Simulation summary

- Ta5NbMn4 (P4/mmm): r²SCAN average interband ε₂ between 800 and 2500 nm 29
- Al5C3N (P63mc), point defect V_Al, 2b position, fractional coordinates 1/3, 2/3, 0.89: HSE E(3-/2-) - E_VBM 1.14 eV, E_CBM - E(3-/2-) 0.49 eV
- Cs2Hg2SnI4 (I4/mmm): r2SCAN+rVV10 Fermi-level density of states 0.019 per eV per atom
- Sn7Ge7Si2 (P3m1), -1% equibiaxial strain in (10-10): r²SCAN mean atomic volume 27.2 Å3/atom
- CaPd7 (Fm-3m): MS2 (remark: the magnetic order is undecided) net magnetic moment μ 0.16 Bohr magnetons per atom
- Mg3IrPd2Sn3 (P-62m): r²SCAN principal EFG component Vzz at the Mg site -1.27 ×10²¹ V/m², Mg quadrupolar asymmetry parameter ηQ 0.60, size of the Mg NMR quadrupolar coupling CQ 6.13 MHz, highest Mg NQR frequency 1.73 MHz, principal EFG component Vzz at the Sn site -13.9 ×10²¹ V/m²
- CoAl3O6 (R3): r2SCAN+U highest electromechanical coupling k² in the thickness-shear mode 0.5 %, largest thin-film piezoelectric coefficient e31,f 0.28 C m⁻², largest energy harvesting figure of merit e31,f²/ε 0.85 GPa
- BaAlGaO4 (P1): SevenNet-0 (machine-learned potential) G_VRH 33.90 GPa, polycrystalline Young's modulus (Hill) 87.97 GPa, maximum phonon frequency at Γ (simulation cell) 828.1 cm-1, Poisson's ratio (Hill) 0.297, longitudinal wave velocity of the polycrystalline aggregate 5.157 km s⁻¹, speed of sound (shear waves, polycrystal) 2.769 km s⁻¹
- In3VO6 (R-3), start: r²SCAN+U: G0W0@r2SCAN+U with spin-orbit coupling CBM spin splitting (G0W0+SOC, r²SCAN+U starting point) 0.09 eV
- RbPb2Br5 (I4/mcm): r2SCAN+rVV10 VB1–VB2 splitting 0.00 eV
- Ba3SrOs2O9 (P-3m1): r²SCAN mean atomic volume 14.8 Å3/atom
- TiCuSn (P63/mmc): r²SCAN principal EFG component Vzz at the Ti site -6.17 ×10²¹ V/m², Ti quadrupolar asymmetry parameter ηQ 0.02, size of the Ti NMR quadrupolar coupling CQ 36.9 MHz, highest Ti NQR frequency 7.90 MHz, principal EFG component Vzz at the Cu site -0.60 ×10²¹ V/m², Cu quadrupolar asymmetry parameter ηQ 0.12
- La3MgAlSe7 (P63), temp. 300 K: r2SCAN+rVV10 lattice heat conductivity 1.5 W m⁻¹ K⁻¹, phonon thermal conductivity of the isotopically pure crystal 1.5 W m⁻¹ K⁻¹, phonon thermal conductivity for a grain size of 100 nm 1.1 W m⁻¹ K⁻¹, lattice thermal diffusivity 0.97 mm²/s, ρc_v 1.52 MJ/(m³ K), anharmonic phonon line width in % of frequency (heat-capacity-weighted average) 1.8
- MgB9N (R-3m), C on N's site: r2SCAN with HSE06 band edges zero-phonon line (ZPL) for hole capture at q = -1 1.64 eV, dFC (hole capture, initial charge state -1) 0.40 eV, mean phonon energy Eph for capture of a hole by the -1 charge state 89 meV, S (Huang–Rhys, lower bound) for h⁺ capture at q = -1 4.5, ΔEb (classical, nonradiative hole capture, q = -1) 0.96 eV, emission maximum assuming radiative hole capture by a center of charge -1 1.24 eV
- CrNi9Ga2 (P4/mmm): r2SCAN+SOC spin-only magnetisation 0.14 T
- LaPtGa3 (I4mm), (100) surface, 10.8 Å film: r2SCAN+SOC vacuum work function 4.05 eV